Simulation summary

Task: estimate the r2SCAN+rVV10 result for a (110)-oriented surface of La$_4$YSe$_5$ (No. 139) (slab thickness = 8.9 Å).
Answer: average DOS within approximately ±0.2 eV of the Fermi level 0.466 states/eV per atom

Task: estimate the r2SCAN meta-GGA result for a (001)-oriented surface of Ba$_3$In$_2$P$_4$ (No. 15).
Answer: surface energy per unit area 0.6 J/m2

Task: estimate the r2SCAN meta-GGA result for a (20$\bar{1}$)-oriented surface of FeRh$_6$B$_3$ (No. 8).
Answer: surface energy per unit area 2.2 J/m2

Task: estimate the AM05 result for BaNbNiAs$_2$ (No. 119).
Answer: calculated energy gap 0.0 eV

Task: estimate the r2SCAN meta-GGA result for Sr$_2$RhAg (No. 38).
Answer: average Bader charge of Sr 1.27 e, average Bader charge of Rh -1.51 e and average Bader charge of Ag -1.03 e

Q: What does r2SCAN meta-GGA give for Sc$_3$FeB$_7$ (No. 63)?
A: The ρλ figure of merit along the worst transport axis is 42.5 ×10⁻¹⁶ Ω m² and the degree of transport spin polarisation is 15 %.

Task: estimate the r2SCAN+rVV10 result for InSnSe$_2$ (No. 166).
Answer: bulk modulus 58 GPa

Q: What does r2SCAN meta-GGA give for Er and Li on each other's sites in LiErO2 (P21/c) (charge: 0)?
A: The antisite pair formation energy (nearby sites) is 1.96 eV.